{"formula": "orthorhombic SrZnOS", "sg": "Cmc2_1", "xc": "r²SCAN", "powder d [pm/V]": 1.00, "largest d with pump and harmonic polarised alike [pm/V]": 2.24, "Miller ratio [pm/V]": 0.029}
{"formula": "tetragonal MgHgSi2As4", "sg": "I-4", "xc": "r²SCAN", "powder d [pm/V]": 109, "largest d with pump and harmonic polarised alike [pm/V]": 149, "Miller ratio [pm/V]": 0.094}
{"formula": "orthorhombic CaTaO2N", "sg": "Pmc2_1", "xc": "r²SCAN", "powder d [pm/V]": 12.8, "largest d with pump and harmonic polarised alike [pm/V]": 26.2, "Miller ratio [pm/V]": 0.097}
{"formula": "half-Heusler ScPdSb", "sg": "F-43m", "xc": "r²SCAN", "powder d [pm/V]": 183, "largest d with pump and harmonic polarised alike [pm/V]": 250, "refractive index": 4.026, "Miller ratio [pm/V]": 0.052}
{"formula": "rhombohedral KNbO3", "sg": "R3m", "xc": "r²SCAN", "powder d [pm/V]": 16.7, "largest d with pump and harmonic polarised alike [pm/V]": 21.5, "Miller ratio [pm/V]": 0.288}
{"formula": "MgInAlSe4", "sg": "I-4", "xc": "r²SCAN", "powder d [pm/V]": 15.3, "largest d with pump and harmonic polarised alike [pm/V]": 20.9, "Miller ratio [pm/V]": 0.180}
{"formula": "orthorhombic ZnGeN2", "sg": "Pna21", "xc": "r²SCAN", "powder d [pm/V]": 2.83, "largest d with pump and harmonic polarised alike [pm/V]": 4.58, "Miller ratio [pm/V]": 0.031}